Calculated properties

Crystal	Symmetry	Case	Method	Result
scandium titanium vanadium oxide ScTi2VO6	R3, rhombohedral	R3 order with 62% unlike pairs	r2SCAN meta-GGA	density of states within about 0.4 eV of the Fermi energy 0.418 states/eV per atom; spin polarisation near the Fermi level 26.44 %; maximum local spin moment 2.367 μB; energy relative to the R3 ordering with 100% unlike pairs -3.605 meV/atom
Ag2TeS	Cmc2_1, orthorhombic	-	r²SCAN+D4	density of states within about 0.4 eV of the Fermi energy 0.110 states/eV per atom
Rh2AgGe	Fm-3m	-	optB88-vdW	density of states within about 0.4 eV of the Fermi energy 0.507 states/eV per atom
Li3MgPt4Zn4 intermetallic	Cm, monoclinic	-	r²SCAN+SOC	density of states within about 0.4 eV of the Fermi energy 0.237 states/eV per atom
Ti2CuAl2 intermetallic	I4mm, tetragonal	-	LAK	density of states within about 0.4 eV of the Fermi energy 0.629 states/eV per atom
tin ditelluride	P2_1/c, monoclinic	-	rev-vdW-DF2	density of states within about 0.4 eV of the Fermi energy 0.285 states/eV per atom
Ag2Sb2MnSe6	C2/m, monoclinic	-	vdW-DF2	density of states within about 0.4 eV of the Fermi energy 0.402 states/eV per atom; spin polarisation near the Fermi level 41.43 %; maximum local spin moment 4.041 μB
SrCd2InSn intermetallic	Fmm2, orthorhombic	-	rMS-RPBEl	density of states within about 0.4 eV of the Fermi energy 0.255 states/eV per atom
ScRh4Ga3 intermetallic	R-3m, rhombohedral	palladium on the rhodium site (8-fold site), 1 in 16	mBEEF	density of states within about 0.4 eV of the Fermi energy 0.357 states/eV per atom
zirconium titanium cobalt silicide Zr2TiCo2Si3	Cmc2_1, orthorhombic	+2% biaxial strain in the (001) plane	r²SCAN+SOC	density of states within about 0.4 eV of the Fermi energy 0.749 states/eV per atom
RuRhAl12 intermetallic	Amm2, orthorhombic	-	DFT-LDA	density of states within about 0.4 eV of the Fermi energy 0.330 states/eV per atom
CaLaAg4Si4	P4/mmm	Sb substituting for Si (site 1 of 2), 1 in 16	r²SCAN+SOC	density of states within about 0.4 eV of the Fermi energy 0.260 states/eV per atom
magnesium titanium carbide MgTi2C	R-3m, rhombohedral	nitrogen on the carbon site, 1 in 7	HSE06 hybrid DFT	density of states within about 0.4 eV of the Fermi energy 0.400 states/eV per atom
orthorhombic NiTiSi	Pnma, orthorhombic	+1% uniaxial strain along [100]	DFT (PBEsol)	density of states within about 0.4 eV of the Fermi energy 0.532 states/eV per atom; ΔE vs. the undeformed cell 0.857 meV/atom; uniaxial normal stress (compression negative) 2.342 GPa
MoAl5	C2/c	Sb substituting for Mo, 1 in 6	DFT (PBEsol)	density of states within about 0.4 eV of the Fermi energy 0.374 states/eV per atom
MnFe5PdNi3 intermetallic	P4mm, tetragonal	molybdenum on the iron site (site 2 of 5), 10% Mo	r2SCAN meta-GGA	density of states within about 0.4 eV of the Fermi energy 0.701 states/eV per atom; spin polarisation near the Fermi level -31.33 %; M_tot per cell 36.32 μB; maximum local spin moment 3.540 μB